Simulation summary

In1 S3 Si1 in P-31m, No. 162 was studied in r2SCAN+rVV10, where its fully quasi-harmonic mean linear thermal expansivity at T = 300 K computed with r2SCAN equals 12.3 ×10⁻⁶ K⁻¹, its proportion of the positive part of the thermal expansion coefficient α at 300 K cancelled by phonons with Grüneisen parameter γ < 0, from the r2SCAN functional equals 0.00 %, its lowest linear thermal expansion coefficient in any direction at 300 K (r2SCAN) equals 8.3 ×10⁻⁶ K⁻¹ and its r2SCAN linear thermal expansion coefficient (LTEC) along the direction of maximum expansion at 300 K equals 16.9 ×10⁻⁶ K⁻¹.